According to r2SCAN+rVV10 with HSE06 band edges, a hydrogen interstitial in beta-mercury sulfide (space group F-43m) (at the chemical potential limit most favorable to the defect) has an energy of defect formation with the Fermi level at the gap centre of 0.36 eV.
According to r²SCAN, Mo3C2 (space group Fddd) has a net magnetic moment μ of 0.0 μB per atom.
At the r²SCAN level, copper vanadium selenide (space group P-43m) shows an incompressibility of 40 GPa.
According to HSE, Co on Si's site in 8H-SiC (space group P63mc) (site 2b at 1/3 2/3 0.12) (remark: further charges may be stable) has a luminescence band width at 300 K for capture of a hole by the defect with charge -1 of 0.38 eV.